Calculated properties

Q: What does HSE give for Ge on La's site in amorphous LaAlO3 (mean over sites) (remark: this method missed its lab check; a learned potential made the glass)?
A: The E_vert(0→+1) referenced to the valence band maximum is 0.92 eV, the vertical defect level below Ec, charge state 0 to +1 is 4.34 eV, the E_vert(0→-1) referenced to the valence band maximum is 4.27 eV, the vertical defect level below Ec, charge state 0 to -1 is 1.00 eV, the E_vert(-1→0) referenced to the valence band maximum is 0.66 eV and the vertical defect level below Ec, charge state -1 to 0 is 4.60 eV.